Simulation summary

formula & functional & remark & Φm of the separated electrode [eV] \\
\hline
La3Ru/a-Al2O3 gate stack & r2SCAN & a learned potential made the glass & 2.577 \\